Simulation summary

| crystal | symmetry | method | result | experiment |
|---|---|---|---|---|
| Zr$_2$IrAl$_3$ | #166 | r²SCAN | energy above hull (E$_{hull}$) 20 meV per atom; cohesive energy of the solid 5.71 eV per atom; D(E$_F$) 0.51 per eV per atom; Sommerfeld constant without mass enhancement 7.20 mJ/(mol K²); mass density 7.41 g/cm^3; SOC-corrected formation energy -0.829 eV per atom | - |
| Th$_3$Ni$_2$B$_2$C$_3$ | #139 | r²SCAN | energy above hull (E$_{hull}$) 7 meV per atom; cohesive energy of the solid 6.77 eV per atom; D(E$_F$) 0.44 per eV per atom; Sommerfeld constant without mass enhancement 10.3 mJ/(mol K²); mass density 10.01 g/cm^3; SOC-corrected formation energy -0.540 eV per atom | - |
| Ti$_2$NbAlC | #123 | r²SCAN | energy above hull (E$_{hull}$) 109 meV per atom; cohesive energy of the solid 5.95 eV per atom; D(E$_F$) 0.27 per eV per atom; Sommerfeld constant without mass enhancement 3.25 mJ/(mol K²); mass density 5.09 g/cm^3 | - |
| CaGaSi | #187 | r²SCAN | energy above hull (E$_{hull}$) 3 meV per atom; cohesive energy of the solid 3.73 eV per atom; D(E$_F$) 0.29 per eV per atom; Sommerfeld constant without mass enhancement 2.04 mJ/(mol K²); mass density 3.57 g/cm^3 | CaGaSi (phase not stated): Sommerfeld coefficient 3.9 mJ/(mol K²) |
| ZrVP | #62 | r²SCAN | energy above hull (E$_{hull}$) 0.0 meV per atom; cohesive energy of the solid 5.80 eV per atom; D(E$_F$) 0.44 per eV per atom; Sommerfeld constant without mass enhancement 3.12 mJ/(mol K²); mass density 6.27 g/cm^3 | - |
| Zr$_5$Zn$_3$In | #193 | r²SCAN | energy above hull (E$_{hull}$) 82 meV per atom; cohesive energy of the solid 4.17 eV per atom; D(E$_F$) 0.76 per eV per atom; Sommerfeld constant without mass enhancement 16.11 mJ/(mol K²); mass density 7.11 g/cm^3 | - |
| CeCm5N6 | C2/m | r²SCAN | energy above hull (E$_{hull}$) 0.0 meV per atom; cohesive energy of the solid 5.90 eV per atom; D(E$_F$) 0.24 per eV per atom; Sommerfeld constant without mass enhancement 0.67 ×10⁻⁴ k_B/K per atom; mass density 12.67 g/cm^3; total magnetic moment 0.00 μB per formula unit | - |
| Ca$_3$Au$_3$Si | #12 | r²SCAN | energy above hull (E$_{hull}$) 52 meV per atom; cohesive energy of the solid 3.78 eV per atom; D(E$_F$) 0.44 per eV per atom; Sommerfeld constant without mass enhancement 7.28 mJ/(mol K²); mass density 7.48 g/cm^3; SOC-corrected formation energy -0.769 eV per atom | - |